Compound; Symmetry; Theory; Remark; Result
Ba2MgGa2P4; C2/m; HSE06 + SOC; -; "Seebeck coefficient α at 600 K without doping -154 uV/K; Seebeck coefficient α at 900 K without doping -102 uV/K"
Sr2SnBiP; P21/m, no. 11; HSE06 + SOC; -; "Seebeck coefficient α at 300 K without doping -397 uV/K; Seebeck coefficient α at 600 K without doping -273 uV/K; Seebeck coefficient α at 900 K without doping -216 uV/K"
Ca3Al2Si2; Immm, no. 71; r2SCAN + SOC; The undoped crystal's own electrons and holes change the coefficient by 10 μV/K or more up to 10²¹ per cm³ at 300 K, up to 10²¹ at 600 K and up to 10²¹ at 900 K, and the second set's often at heavier doping and lower temperature too. Those values, of which some even have their sign reversed, hang on the overlap, and on giving electrons and holes the same relaxation time. r2SCAN can close a real gap. HSE06 gives these bands no gap; "intrinsic Saa(300 K) -4 uV/K; intrinsic Saa(600 K) -10 uV/K; intrinsic Saa(900 K) -17 uV/K; undoped thermopower at 300 K with ∇T along b 4 uV/K; undoped thermopower at 900 K with ∇T along b 11 uV/K"
BaAgScS3; P21/m, no. 11; HSE06 + SOC; -; Seebeck coefficient α at 900 K without doping -339 uV/K
LaInSe2; Amm2, no. 38; r2SCAN + SOC; The undoped crystal's own electrons and holes change the coefficient by 10 μV/K or more up to 10¹⁸ per cm³ at 300 K, up to 10¹⁹ at 600 K and up to 10²⁰ at 900 K, and the second set's often at heavier doping and lower temperature too. Those values hang on the gap, and on giving electrons and holes the same relaxation time. r2SCAN usually makes a gap too narrow. HSE06 gives these bands a gap of 0.32 eV; "intrinsic Saa(300 K) 114 uV/K; intrinsic Saa(600 K) 77 uV/K; intrinsic Saa(900 K) 65 uV/K; undoped thermopower at 300 K with ∇T along b -47 uV/K; undoped thermopower at 600 K with ∇T along b 1 uV/K; undoped thermopower at 900 K with ∇T along b 31 uV/K"
barium diuranate; I41/amd, no. 141; r2SCAN + SOC; The holes are so heavy that they may hop rather than move in bands, which the calculation assumes; Seebeck coefficient α at 900 K without doping 214 uV/K
Ta3S2; Aem2, no. 39; r2SCAN + SOC; The undoped crystal's own electrons and holes change the coefficient by 10 μV/K or more up to 10²⁰ per cm³ at 300 K, up to 10²⁰ at 600 K and up to 10²¹ at 900 K, and the second set's often at heavier doping and lower temperature too. Those values hang on the overlap, and on giving electrons and holes the same relaxation time. r2SCAN can close a real gap. HSE06 gives these bands no gap; "Seebeck coefficient α at 300 K without doping 4 uV/K; Seebeck coefficient α at 600 K without doping 7 uV/K; Seebeck coefficient α at 900 K without doping 13 uV/K"
CdSnSbAs; I212121; HSE06 + SOC; -; "intrinsic Saa(300 K) -72 uV/K; intrinsic Saa(600 K) -63 uV/K; intrinsic Saa(900 K) -63 uV/K; undoped thermopower at 300 K with ∇T along b -68 uV/K; undoped thermopower at 600 K with ∇T along b -61 uV/K; undoped thermopower at 900 K with ∇T along b -63 uV/K"
Ag3SbS4; I-42m, no. 121; HSE06 + SOC; -; "intrinsic Saa(600 K) -643 uV/K; intrinsic Saa(900 K) -403 uV/K; intrinsic Scc(600 K) -602 uV/K; intrinsic Scc(900 K) -392 uV/K"
Ag2SnTe2S; Cmc21, no. 36; HSE06 + SOC; -; "Seebeck coefficient α at 300 K without doping -677 uV/K; Seebeck coefficient α at 600 K without doping -324 uV/K; Seebeck coefficient α at 900 K without doping -211 uV/K"
Si7C; P-43m; HSE06 + SOC; -; "Seebeck coefficient α at 300 K without doping -45 uV/K; Seebeck coefficient α at 600 K without doping 8 uV/K; Seebeck coefficient α at 900 K without doping 29 uV/K"
Rb2Au3Tl; Pmma, no. 51; HSE06 + SOC; -; "Seebeck coefficient α at 300 K without doping -4 uV/K; Seebeck coefficient α at 600 K without doping -7 uV/K; Seebeck coefficient α at 900 K without doping -14 uV/K"